Task: estimate the r2SCAN result for Na8EuSn6 in P21/m.
Answer: net moment per formula unit 0.00 μB

Q: What does r2SCAN give for LaTiO2Te in P4/mmm (remark: doubtful; another spin order may be lower)?
A: The net magnetic moment is 0.57 μB per formula unit.